- Pt3Al with Co on 7 of 24 Pt sites and Bi on 4 of 8 Al sites: r²SCAN (remark: it fails the test of stability) reaction volume change ΔV/V0 (elements → compound) -9.80 %, energy of formation ΔEf -0.2861 eV/atom, energy above competing phases 0.1713 eV/atom
- CuGa2(s): r²SCAN reaction volume change ΔV/V0 (elements → compound) -8.57 %, energy of formation ΔEf -22.68 kJ/mol, energy above competing phases -6.3 kJ/mol
- CuSn with 2/10 substitution of Cu atoms by Ag and 2/10 substitution of Sn atoms by Zn: r²SCAN (remark: it fails the test of stability) reaction volume change ΔV/V0 (elements → compound) -1.37 %, energy of formation ΔEf 0.0056 eV/atom, energy above competing phases 0.0626 eV/atom
- Cu9In4 with 18/36 substitution of Cu atoms by Ni and 5/16 substitution of In atoms by Sb: r²SCAN (remark: it fails the test of stability) reaction volume change ΔV/V0 (elements → compound) -14.45 %, energy of formation ΔEf -0.0723 eV/atom, energy above competing phases 0.0708 eV/atom
- Cu5Sn4:In (1 In_Sn per 12 Sn sites): r²SCAN reaction volume change ΔV/V0 (elements → compound) -6.14 %, energy of formation ΔEf -0.0349 eV/atom, energy above competing phases 0.0120 eV/atom
- Pd8Al21 with 2/16 substitution of Pd atoms by Co and 17/42 substitution of Al atoms by Zn: r²SCAN (remark: it fails the test of stability) reaction volume change ΔV/V0 (elements → compound) -1.78 %, energy of formation ΔEf -0.471 eV/atom, energy above competing phases 0.064 eV/atom
- Pd2Al:Sn (4 Sn_Al per 8 Al sites): r²SCAN reaction volume change ΔV/V0 (elements → compound) -9.40 %, energy of formation ΔEf -0.712 eV/atom, energy above competing phases -0.0037 eV/atom
- Cu6Sn5:Al (4 Al_Sn per 10 Sn sites): r²SCAN (remark: it fails the test of stability) reaction volume change ΔV/V0 (elements → compound) -2.61 %, energy of formation ΔEf -0.0773 eV/atom, energy above competing phases 0.0726 eV/atom